DFT results

Compound  Symmetry  Method  Remark  Total spin moment [μB/formula unit]
Pd2PtAl6  P4/mmm  r2SCAN  -  0.00
Mo₂V₂O₁₁  C2  r2SCAN+rVV10  -  0.00
Ti2Cu  Cmcm  r2SCAN  -  0.00
CdB₂S₄  I-4  PBE  -  0.00
Mn3Pd5  Cmmm  PBEsol  -  4.01
PdFe₄Nb  F-43m  PBEsol+SOC  -  7.45
AlMn₄Mo  F-43m  r2SCAN  -  0.00
NpAg₃I₂Br₆  C2/m  r2SCAN+U  -  0.00
K2Zn13Se14  P-4m2  r2SCAN+rVV10  -  0.00
Mn₂NaSbSe  I4mm  r2SCAN  -  0.00
AlGaB₂O₆  C2/c  r2SCAN  -  0.00
PbCo₂La₂Si  P4mm  N12  another spin order may be lower  0.99